Simulation summary

Compound, Symmetry, System, Method, Remark, Defect formation energy with E_F halfway between the VBM and CBM [eV]
AgBiSCl2, Cmcm, "Pb on Bi's site, in the growth that favours it most", r²SCAN with HSE06 band edges, further charges may be stable, 0.14
SrBi2Ta2O9, Aea2, "Bi vacancy, in the growth that favours it most", r²SCAN with HSE06 band edges, "By its imaginary polar vibration the perfect crystal would distort at 0 K, and these numbers are for the undistorted form", 2.85
MgBeSn2As4, I-4, "Li on Mg's site, in the growth that favours it most", r²SCAN+rVV10 with HSE06 band edges, further charges may be stable, 0.38
Hg2CuBS4, "I-4, #82", "La substitutional on Hg, growth environment most conducive to this defect, lattice site 2c (0, 0.5, 0.25)", r²SCAN with HSE06 band edges, -, 1.10